| formula | space group | method | result |
|---|---|---|---|
| Ga3GeLa2Zn4 | P-4m2 | r²SCAN | imaginary part of the interband dielectric function at 3 eV 18; imaginary part of the interband dielectric function at 5 eV 7.4 |
| Ag3RhY4 | P4/mmm | r²SCAN | imaginary part of the interband dielectric function at 3 eV 6.7; imaginary part of the interband dielectric function at 5 eV 7.7 |
| SSb4Y5 | Immm | r2SCAN+rVV10 | imaginary part of the interband dielectric function at 3 eV 10; imaginary part of the interband dielectric function at 5 eV 9.4 |
| C3N4Zr8 | C2/m | r²SCAN | imaginary part of the interband dielectric function at 0.5 eV 52; imaginary part of the interband dielectric function at 0.75 eV 44; imaginary part of the interband dielectric function at 1 eV 36; imaginary part of the interband dielectric function at 1.25 eV 26; imaginary part of the interband dielectric function at 1.5 eV 17; imaginary part of the interband dielectric function at 2 eV 15 |
| ErBi | Fm-3m | r2SCAN+rVV10 | imaginary part of the interband dielectric function at 3 eV 13; imaginary part of the interband dielectric function at 5 eV 10 |
| Y2AgSn3 | Fmmm | r²SCAN | imaginary part of the interband dielectric function at 0.5 eV 74; imaginary part of the interband dielectric function at 0.75 eV 61; imaginary part of the interband dielectric function at 1 eV 47; imaginary part of the interband dielectric function at 1.25 eV 40; imaginary part of the interband dielectric function at 1.5 eV 31; imaginary part of the interband dielectric function at 2 eV 23 |
| Mg2Ni3Sb | R-3m | r²SCAN | imaginary part of the interband dielectric function at 3 eV 10; imaginary part of the interband dielectric function at 5 eV 8.3 |
| Rh4SiP | R-3m | r²SCAN | imaginary part of the interband dielectric function at 0.5 eV 51; imaginary part of the interband dielectric function at 0.75 eV 24; imaginary part of the interband dielectric function at 1 eV 16; imaginary part of the interband dielectric function at 1.25 eV 14; imaginary part of the interband dielectric function at 1.5 eV 11; imaginary part of the interband dielectric function at 2 eV 9.7 |
| Ca2Ge4Ni3Rh | P-4m2 | r²SCAN | imaginary part of the interband dielectric function at 0.5 eV 56; imaginary part of the interband dielectric function at 0.75 eV 57; imaginary part of the interband dielectric function at 1 eV 46; imaginary part of the interband dielectric function at 1.25 eV 33; imaginary part of the interband dielectric function at 1.5 eV 25; imaginary part of the interband dielectric function at 2 eV 13 |
| Mg2SnN | P63/mmc | r²SCAN | imaginary part of the interband dielectric function at 0.5 eV 36; imaginary part of the interband dielectric function at 0.75 eV 7.2; imaginary part of the interband dielectric function at 1 eV 2.9; imaginary part of the interband dielectric function at 1.25 eV 1.9; imaginary part of the interband dielectric function at 1.5 eV 9.2; imaginary part of the interband dielectric function at 2 eV 6.1 |
| Au4CuGa2Sr | R-3m | r²SCAN | imaginary part of the interband dielectric function at 0.5 eV 55; imaginary part of the interband dielectric function at 0.75 eV 31; imaginary part of the interband dielectric function at 1 eV 30; imaginary part of the interband dielectric function at 1.25 eV 24; imaginary part of the interband dielectric function at 1.5 eV 20; imaginary part of the interband dielectric function at 2 eV 17 |
| In5Rh2 | C2/m | r²SCAN | imaginary part of the interband dielectric function at 0.5 eV 59; imaginary part of the interband dielectric function at 0.75 eV 42; imaginary part of the interband dielectric function at 1 eV 36; imaginary part of the interband dielectric function at 1.25 eV 32; imaginary part of the interband dielectric function at 1.5 eV 30; imaginary part of the interband dielectric function at 2 eV 20 |
| IrLa2Zn2 | C2/m | r²SCAN | imaginary part of the interband dielectric function at 3 eV 13; imaginary part of the interband dielectric function at 5 eV 6.0 |
| Ag3AlCa2 | Fmmm | r²SCAN | imaginary part of the interband dielectric function at 3 eV 3.0; imaginary part of the interband dielectric function at 5 eV 4.5 |
| IrNiV6 | Pm-3 | r²SCAN | imaginary part of the interband dielectric function at 3 eV 19; imaginary part of the interband dielectric function at 5 eV 9.4 |
| AgAu3Y2Zn4 | P-4m2 | r²SCAN | imaginary part of the interband dielectric function at 0.5 eV 116; imaginary part of the interband dielectric function at 0.75 eV 56; imaginary part of the interband dielectric function at 1 eV 33; imaginary part of the interband dielectric function at 1.25 eV 21; imaginary part of the interband dielectric function at 1.5 eV 21; imaginary part of the interband dielectric function at 2 eV 7.8 |